compound & symmetry & system & method & remark & E$_{surf}$ [J m⁻²] \\
\hline
L12 Rh$_3$Nb & - & (111)-oriented surface, top layer Rh3Nb, then Rh3Nb & DFT-r2SCAN & - & 2.53 \\
Heusler MnNi$_2$Sb & Fm$\bar{3}$m & (331)-oriented surface & DFT-PBEsol & perhaps lowered by a distortion & 1.33 \\
TiBi$_2$O$_5$ & Cmc2$_1$ & (110)-oriented surface & r2SCAN+rVV10 & - & 0.98 \\
Zn$_2$CuYTe$_4$ & R3m & (0001)-oriented surface & r2SCAN+rVV10 & may be polar & 0.61 \\
Nb$_5$Ta$_2$ & R$\bar{3}$m & (0001)-oriented surface, 13.3 Å film & PET-MAD-S 1.6 (machine-learned potential) & - & 2.92 \\
RuMnV$_2$ & P4/mmm & (100)-oriented surface, top layer half a plane of V, then MnRu & DFT-r2SCAN & - & 2.68 \\
SnZnAsP & I2$_1$2$_1$2$_1$ & (001)-oriented surface & r2SCAN+rVV10 & may be polar & 1.09 \\
Zr$_3$Hf & P6$_3$/mmc & (10$\bar{1}$2)-oriented surface & DFT-r2SCAN & - & 1.93 \\